Computed values

lead fluoride (111)/Bi2Te2Se(0001); r²SCAN+rVV10; work of interfacial separation: 0.340 J/m2; shortest film–substrate distance: 3.61 Å; interface dipole barrier: -0.0122 eV
tantalum dioxide (100)/niobium pentoxide (100); r²SCAN+rVV10 (remark: this method failed a lab check: work of separation); work of interfacial separation: 2.38 J/m2
cadmium(0001) bonded to dimolybdenum nitride (001); r²SCAN+rVV10; work of separation (WoS): 1.75 J/m2; interfacial work of adhesion (bounded above by 2γ of the metal): 0.92 J/m2; wetting angle θ: 0 degrees; vertical distance across the interface: 2.44 Å
nickel monoaluminide (110)/lanthanum yttrium oxide (001); r²SCAN+rVV10 (remark: this method failed a lab check: work of separation); work of interfacial separation: 1.50 J/m2
tetragonal hafnium oxide (100)/barium stannate (110), fit 2; r²SCAN+rVV10; work of interfacial separation: 1.80 J/m2; shortest film–substrate distance: 1.97 Å; interface dipole barrier: -0.444 eV
silver metagermanate (001)/ruthenium monosilicide (110); r²SCAN+rVV10; work of interfacial separation: 2.83 J/m2; shortest film–substrate distance: 1.68 Å
CaIr2P2(10-10)/tetragonal hafnium oxide (101); r²SCAN+rVV10; work of interfacial separation: 1.21 J/m2; shortest film–substrate distance: 2.12 Å; interface dipole barrier: -0.61 eV
Pbcn CaB2O4(001) on I4mm Pb2ZrTiO6(110) [perovskite (100)]; r²SCAN+rVV10; work of interfacial separation: 1.09 J/m2; shortest film–substrate distance: 1.50 Å; interface dipole barrier: 0.00186 eV
Ir(111) on LaPO4(001) (monazite structure); r²SCAN+rVV10 (remark: this method failed a lab check: a work of adhesion's change between two substrates); work of separation (WoS): 0.930 J/m2; interfacial work of adhesion (bounded above by 2γ of the metal): 0.926 J/m2; wetting angle θ: 133 degrees
Ti3InN(110)/cubic cadmium sulfide (110); r²SCAN+rVV10 (remark: this method failed a lab check: work of separation); work of interfacial separation: 2.91 J/m2
trititanium aluminide (10-10)/titanium dioxide (101) (I41/amd); r²SCAN+rVV10 (remark: this method failed a lab check: work of separation); work of interfacial separation: 2.56 J/m2
AlGaN2(100) [wurtzite (11-20)]/magnesium niobate (100); r²SCAN+rVV10; work of interfacial separation: 1.77 J/m2; shortest film–substrate distance: 1.97 Å; interface dipole barrier: 2.79 eV
Ba3SnO(100)/NbRh3(100), fit 2; r²SCAN+rVV10; work of interfacial separation: 2.57 J/m2; shortest film–substrate distance: 2.79 Å; contact potential difference: -1.65 eV
actinium(111)/NdHg(111); r²SCAN+rVV10; work of interfacial separation: 1.65 J/m2; shortest film–substrate distance: 3.13 Å; contact potential difference: -0.59 eV
terbium arsenide (100)/strontium orthovanadate (0001); r²SCAN+rVV10 (remark: this method failed a lab check: work of separation); work of interfacial separation: 0.66 J/m2
monoclinic hafnium oxide (10-1)/hexagonal boron nitride (0001); r²SCAN+rVV10; work of interfacial separation: 0.445 J/m2; shortest film–substrate distance: 1.54 Å; interface dipole barrier: -0.0909 eV
Nb2Se3(10-1)/barium hexafluorotitanate (10-10); r²SCAN+rVV10 (remark: this method failed a lab check: work of separation); work of interfacial separation: 0.29 J/m2
Fm-3m LiI(100) on F-43m ZnTe(100); r²SCAN+rVV10; work of interfacial separation: 0.451 J/m2; shortest film–substrate distance: 2.88 Å; interface dipole barrier: -0.750 eV
CoPt(100)/hafnium triselenide (001); r²SCAN+rVV10 (remark: this method failed a lab check: work of separation); work of interfacial separation: 1.92 J/m2
Co2FeSi(110)/Cu3VS4(110); r²SCAN+rVV10 (remark: this method failed a lab check: work of separation); work of interfacial separation: 1.47 J/m2
germanium monosulfide (100)/zirconium disulfide (0001); r²SCAN+rVV10; work of interfacial separation: 0.333 J/m2; shortest film–substrate distance: 3.13 Å; interface dipole barrier: -0.416 eV
KHgF3(100)/BaZrN2(001); r²SCAN+rVV10; work of interfacial separation: 2.29 J/m2; shortest film–substrate distance: 2.06 Å; interface dipole barrier: 1.91 eV
silver oxide (100)/samarium oxysulfide (0001); r²SCAN+rVV10; work of interfacial separation: 1.02 J/m2; shortest film–substrate distance: 2.19 Å; interface dipole barrier: 0.09 eV
silver(001) bonded to N-ended ditantalum nitride (0001); r²SCAN+rVV10; work of separation (WoS): 1.35 J/m2; interfacial work of adhesion (bounded above by 2γ of the metal): 1.35 J/m2; wetting angle θ: 87 degrees; vertical distance across the interface: 1.95 Å